First-principles data

| formula | space group | method | remark | result |
|---|---|---|---|---|
| K2Pa2PuTe6 | C2/m, No. 12 | r2SCAN+rVV10 | - | volume of the conventional unit cell 861.1 Å³; number of atoms in the cell 22; volume per atom 39.14 Å³ |
| NiAl4 | I4/mmm, No. 139 | MS1 | - | volume of the conventional unit cell 145.6 Å³; number of atoms in the cell 10 |
| La2AgPbSi2 | Imm2, No. 44 | PBEsol | - | volume of the conventional unit cell 293.2 Å³; number of formula units Z 2 |
| LaPdSb2 | P4/nmm | MACE-MPA-0 (machine-learned potential) | - | volume of the conventional unit cell 210.3 Å³; number of atoms in the cell 8 |
| YFe2Ge3 | Cmmm | r2SCAN | - | volume of the conventional unit cell 197.8 Å³; number of formula units Z 2 |
| Y4MnRe5Ni2Si8 | I-42m, No. 121 | HSE06 | doubtful: the cell isn't fully relaxed | volume of the conventional unit cell 657.4 Å³; number of atoms in the cell 40 |
| germanium | C2/m, No. 12 | PET-OMAD-S (machine-learned potential) | - | volume of the conventional unit cell 381.4 Å³; number of atoms in the cell 16 |
| Na3CoO3 | I-43m | SevenNet-l3i5 (machine-learned potential) | - | volume of the conventional unit cell (Z = 8) 879.8 Å³ |
| RuCo3 | P-6m2, No. 187 | PBEsol | - | volume of the conventional unit cell (Z = 1) 44.85 Å³; volume per atom 11.21 Å³ |
| Ga2SbAs | P-4m2, No. 115 | PBEsol | - | volume of the conventional unit cell 205.9 Å³; number of atoms in the cell 8; volume per atom 25.74 Å³ |
| NaGeI3 | P21/m | PBE+D3(BJ) | - | volume of the conventional unit cell 359.5 Å³; number of atoms in the cell 10 |
| YFe8CoGe2 | I41/amd, No. 141 | PBE | - | volume of the conventional unit cell (48 atoms) 642.7 Å³ |
| AgCuIn4 | I422, No. 97 | r2SCAN | - | volume of the conventional unit cell 252.2 Å³; number of atoms in the cell 12; volume per atom 21.02 Å³ |
| RbAgTe | P213 | PBEsol | - | volume of the conventional unit cell (Z = 4) 416.0 Å³ |
| MgZn4Se2Te3 | R3m, No. 160 | HSE06 | - | volume of the conventional unit cell (hexagonal axes) 823.7 Å³; number of formula units Z 3 |
| PbGe8Si3 | P3m1, No. 156 | PBEsol | - | volume of the conventional unit cell (12 atoms) 279.1 Å³; volume per atom 23.26 Å³ |
| PdSbTe | P21/c | r2SCAN+rVV10 | - | volume of the conventional unit cell 296.3 Å³; number of atoms in the cell 12; volume per atom 24.69 Å³ |
| Cs3Co2O5 | P212121, No. 19 | HSE06 | - | volume of the conventional unit cell 830.4 Å³; number of formula units Z 4; volume per atom 20.76 Å³ |
| Rb2CuBi | Cmcm, No. 63 | MACE-MPA-0 (machine-learned potential) | - | volume of the conventional unit cell (16 atoms) 623.7 Å³ |
| Fe7Co | Im-3m | SevenNet-0 (machine-learned potential) | - | volume of the conventional unit cell 186.4 Å³; number of formula units Z 2; volume per atom 11.65 Å³ |
| Ba2Mn3As2O2 | I4/mmm, No. 139 | r2SCAN | - | volume of the conventional unit cell (18 atoms) 354.2 Å³ |
| Li4V(BO3)2 | Pnnm | r2SCAN+U | - | volume of the conventional unit cell 235.0 Å³; number of formula units Z 2; volume per atom 9.040 Å³ |
| MgSn2S3 | Pnma | HSE06 | - | volume of the conventional unit cell (24 atoms) 627.4 Å³; volume per atom 26.14 Å³ |
| NaRaScSi2O7 | P21/m, No. 11 | r2SCAN | - | volume of the conventional unit cell 329.3 Å³; number of formula units Z 2; volume per atom 13.72 Å³ |